Calculated properties

According to LDA, Hf2Pd2LiAg (Amm2, no. 38) has a unit cell volume (12 atoms) of 195.9 Å³. According to RPBE, Pd2ZrGa (Fm-3m) has a unit cell volume (16 atoms) of 275.7 Å³. At the PBE+D3(BJ) level, Al2AsSb (R3m, no. 160) shows a unit cell volume (hexagonal axes) of 310.7 Å³ and a number of formula units Z of 3. According to r2SCAN, FeNiPd4 (C2/m, no. 12) has a unit cell volume of 167.6 Å³, a number of formula units Z of 2 and a volume per atom of 13.97 Å³. At the r2SCAN level, Mn2Co3Ge (Cmmm, no. 65) shows a unit-cell volume of 279.1 Å³ and a number of atoms in the cell of 24. According to PET-OMat-S (machine-learned potential), Ti5Te4 (I4/m, no. 87) has a cell volume V of 392.8 Å³, a number of formula units Z of 2 and a volume per atom of 21.82 Å³. At the PBE level, Sc2Fe3NiSi4 (Pma2, no. 28) shows a unit cell volume (Z = 2) of 263.0 Å³. According to PW91, HfSi2O6 (C222, no. 21) has a unit cell volume (Z = 2) of 313.9 Å³ and a volume per atom of 17.44 Å³. According to rev-vdW-DF2, SrSn2Sb2 (R-3m, no. 166) has a volume of the conventional unit cell (hexagonal axes) of 489.0 Å³, a number of formula units Z of 3 and a volume per atom of 32.60 Å³. At the r2SCAN+SOC level, PdTl2F6 (P-3m1, no. 164) shows a unit cell volume (Z = 1) of 142.8 Å³. According to r2SCAN+rVV10, W2Mo2Te5SSe2 (Pm, no. 6) has a volume of the conventional unit cell of 282.4 Å³ and a number of formula units Z of 1. At the PBE level, CoCuAl2 (Fm-3m, no. 225) shows a unit-cell volume (16 atoms) of 199.8 Å³.